r2SCAN with spin–orbit coupling predicts that CB electrons in Na2ZnGe (Cmcm, orthorhombic) (remark: The undoped crystal's own electrons and holes change the coefficient by 10 μV/K or more up to 10²⁰ per cm³ at 300 K, up to 10²⁰ at 600 K and up to 10²⁰ at 900 K, and the second set's often at heavier doping and lower temperature too. Those values hang on the overlap, and on giving electrons and holes the same relaxation time. r2SCAN can close a real gap. HSE06 gives these bands no gap) has a Seebeck coefficient at 300 K and a carrier concentration of 1e+18 cm⁻³ of -35 μV/K, a Seebeck coefficient at 300 K and a carrier concentration of 1e+19 cm⁻³ of -37 μV/K, a Seebeck coefficient at 300 K and a carrier concentration of 1e+20 cm⁻³ of -52 μV/K and a Seebeck coefficient at 300 K and a carrier concentration of 1e+21 cm⁻³ of -34 μV/K.

r2SCAN with spin–orbit coupling predicts that CB electrons in Ag3SbSe2S2 (C2, monoclinic) (remark: The undoped crystal's own electrons and holes change the coefficient by 10 μV/K or more up to 10¹⁸ per cm³ at 900 K, and the second set's often at heavier doping and lower temperature too. Those values hang on the gap, and on giving electrons and holes the same relaxation time. r2SCAN usually makes a gap too narrow. HSE06 gives these bands a gap of 1.07 eV) has a Seebeck coefficient at 300 K and a carrier concentration of 1e+18 cm⁻³ of -285 μV/K, a Seebeck coefficient at 300 K and a carrier concentration of 1e+19 cm⁻³ of -116 μV/K and a Seebeck coefficient at 300 K and a carrier concentration of 1e+20 cm⁻³ of -34 μV/K.

r2SCAN with spin–orbit coupling predicts that electrons in Ba9Ge4O (I4/m) (remark: The undoped crystal's own electrons and holes change the coefficient by 10 μV/K or more up to 10¹⁹ per cm³ at 600 K and up to 10²⁰ at 900 K, and the second set's often at heavier doping and lower temperature too. Those values hang on the gap, and on giving electrons and holes the same relaxation time. r2SCAN usually makes a gap too narrow. HSE06 gives these bands a gap of 0.39 eV) has a Seebeck coefficient at 300 K and a carrier concentration of 1e+18 cm⁻³ of -426 μV/K, a Seebeck coefficient at 300 K and a carrier concentration of 1e+19 cm⁻³ of -244 μV/K, a Seebeck coefficient at 300 K and a carrier concentration of 1e+20 cm⁻³ of -101 μV/K and a Seebeck coefficient at 300 K and a carrier concentration of 1e+21 cm⁻³ of -31 μV/K.

HSE06 with spin–orbit coupling predicts that CB electrons in Bi3O4Cl (C2/c, monoclinic) has a Seebeck coefficient at 300 K and a carrier concentration of 1e+18 cm⁻³ of -410 μV/K, a Seebeck coefficient at 300 K and a carrier concentration of 1e+19 cm⁻³ of -226 μV/K and a Seebeck coefficient at 300 K and a carrier concentration of 1e+20 cm⁻³ of -97 μV/K.

HSE06 with spin–orbit coupling predicts that mobile holes (h⁺) in BaZnOSe (Cmcm, orthorhombic) has a Seebeck coefficient at 300 K and a carrier concentration of 1e+18 cm⁻³ of 463 μV/K, a Seebeck coefficient at 300 K and a carrier concentration of 1e+19 cm⁻³ of 270 μV/K, a Seebeck coefficient at 300 K and a carrier concentration of 1e+20 cm⁻³ of 108 μV/K and a Seebeck coefficient at 300 K and a carrier concentration of 1e+21 cm⁻³ of 32 μV/K.

HSE06 with spin–orbit coupling gives mobile holes (h⁺) in Zn2BeO3 (Imm2, orthorhombic) a Seebeck coefficient at 300 K and a carrier concentration of 1e+18 cm⁻³ of 584 μV/K, a Seebeck coefficient at 300 K and a carrier concentration of 1e+19 cm⁻³ of 386 μV/K, a Seebeck coefficient at 300 K and a carrier concentration of 1e+20 cm⁻³ of 199 μV/K and a Seebeck coefficient at 300 K and a carrier concentration of 1e+21 cm⁻³ of 68 μV/K.

r2SCAN with spin–orbit coupling predicts that CB electrons in BaAgScS3 (P21/m, monoclinic) (remark: The undoped crystal's own electrons and holes change the coefficient by 10 μV/K or more up to 10¹⁸ per cm³ at 900 K, and the second set's often at heavier doping and lower temperature too. Those values hang on the gap, and on giving electrons and holes the same relaxation time. r2SCAN usually makes a gap too narrow. HSE06 gives these bands a gap of 1.66 eV) has a Seebeck coefficient at 300 K and a carrier concentration of 1e+18 cm⁻³ of -454 μV/K, a Seebeck coefficient at 300 K and a carrier concentration of 1e+19 cm⁻³ of -261 μV/K, a Seebeck coefficient at 300 K and a carrier concentration of 1e+20 cm⁻³ of -100 μV/K and a Seebeck coefficient at 300 K and a carrier concentration of 1e+21 cm⁻³ of -22 μV/K.

r2SCAN with spin–orbit coupling gives mobile holes (h⁺) in Ge2SiS6 (Ibam, orthorhombic) a Seebeck coefficient at 300 K and a carrier concentration of 1e+18 cm⁻³ of 579 μV/K, a Seebeck coefficient at 300 K and a carrier concentration of 1e+19 cm⁻³ of 382 μV/K, a Seebeck coefficient at 300 K and a carrier concentration of 1e+20 cm⁻³ of 193 μV/K and a Seebeck coefficient at 300 K and a carrier concentration of 1e+21 cm⁻³ of 57 μV/K.

HSE06 with spin–orbit coupling gives mobile holes (h⁺) in vanadium(V) oxide (Cmcm, orthorhombic) a Seebeck coefficient at 300 K and a carrier concentration of 1e+18 cm⁻³ of 797 μV/K, a Seebeck coefficient at 300 K and a carrier concentration of 1e+19 cm⁻³ of 598 μV/K, a Seebeck coefficient at 300 K and a carrier concentration of 1e+20 cm⁻³ of 400 μV/K and a Seebeck coefficient at 300 K and a carrier concentration of 1e+21 cm⁻³ of 207 μV/K.

HSE06 with spin–orbit coupling gives mobile holes (h⁺) in BiCdS2Br (C2/m, monoclinic) a Seebeck coefficient at 300 K and a carrier concentration of 1e+18 cm⁻³ of 581 μV/K, a Seebeck coefficient at 300 K and a carrier concentration of 1e+19 cm⁻³ of 386 μV/K, a Seebeck coefficient at 300 K and a carrier concentration of 1e+20 cm⁻³ of 221 μV/K and a Seebeck coefficient at 300 K and a carrier concentration of 1e+21 cm⁻³ of 90 μV/K.

HSE06 with spin–orbit coupling gives mobile holes (h⁺) in CuAlTeS (I212121, orthorhombic) a Seebeck coefficient at 300 K and a carrier concentration of 1e+18 cm⁻³ of 425 μV/K, a Seebeck coefficient at 300 K and a carrier concentration of 1e+19 cm⁻³ of 245 μV/K, a Seebeck coefficient at 300 K and a carrier concentration of 1e+20 cm⁻³ of 160 μV/K and a Seebeck coefficient at 300 K and a carrier concentration of 1e+21 cm⁻³ of 103 μV/K.

r2SCAN with spin–orbit coupling predicts that electrons in BaGaF5 (P212121) has a Seebeck coefficient at 300 K and a carrier concentration of 1e+18 cm⁻³ of -424 μV/K, a Seebeck coefficient at 300 K and a carrier concentration of 1e+19 cm⁻³ of -231 μV/K and a Seebeck coefficient at 300 K and a carrier concentration of 1e+20 cm⁻³ of -81 μV/K.

HSE06 with spin–orbit coupling gives CB electrons in monoclinic Cu2SiS3 a Seebeck coefficient at 300 K and a carrier concentration of 1e+18 cm⁻³ of -347 μV/K, a Seebeck coefficient at 300 K and a carrier concentration of 1e+19 cm⁻³ of -174 μV/K, a Seebeck coefficient at 300 K and a carrier concentration of 1e+20 cm⁻³ of -115 μV/K and a Seebeck coefficient at 300 K and a carrier concentration of 1e+21 cm⁻³ of -72 μV/K.

r2SCAN with spin–orbit coupling predicts that mobile holes (h⁺) in Zr2Pd2InSb (I-42d, tetragonal) (remark: The undoped crystal's own electrons and holes change the coefficient by 10 μV/K or more up to 10¹⁹ per cm³ at 600 K and up to 10²⁰ at 900 K, and the second set's often at heavier doping and lower temperature too. Those values, of which some even have their sign reversed, hang on the gap, and on giving electrons and holes the same relaxation time. HSE06 gives these bands a gap of 0.63 eV) has a Seebeck coefficient at 300 K and a carrier concentration of 1e+18 cm⁻³ of 607 μV/K, a Seebeck coefficient at 300 K and a carrier concentration of 1e+19 cm⁻³ of 409 μV/K, a Seebeck coefficient at 300 K and a carrier concentration of 1e+20 cm⁻³ of 221 μV/K and a Seebeck coefficient at 300 K and a carrier concentration of 1e+21 cm⁻³ of 87 μV/K.

r2SCAN with spin–orbit coupling gives holes in hexagonal GeSb4Te7 (P-3m1) (remark: The undoped crystal's own electrons and holes change the coefficient by 10 μV/K or more up to 10¹⁸ per cm³ at 300 K, up to 10¹⁹ at 600 K and up to 10²⁰ at 900 K, and the second set's often at heavier doping and lower temperature too. Those values hang on the gap, and on giving electrons and holes the same relaxation time. r2SCAN usually makes a gap too narrow. HSE06 gives these bands a gap of 0.10 eV) a Seebeck coefficient at 300 K and a carrier concentration of 1e+19 cm⁻³ of 129 μV/K and a Seebeck coefficient at 300 K and a carrier concentration of 1e+20 cm⁻³ of 115 μV/K.

r2SCAN with spin–orbit coupling gives CB electrons in hydrohalite (NaCl·2H2O) a Seebeck coefficient at 300 K and a carrier concentration of 1e+18 cm⁻³ of -399 μV/K, a Seebeck coefficient at 300 K and a carrier concentration of 1e+19 cm⁻³ of -209 μV/K and a Seebeck coefficient at 300 K and a carrier concentration of 1e+20 cm⁻³ of -66 μV/K.